Computed values

Q: What does r2SCAN+rVV10 give for the (012) surface plane of MgSnAsP (space group I2_12_12_1, #24)?
A: The surface energy is 0.9 J/m2.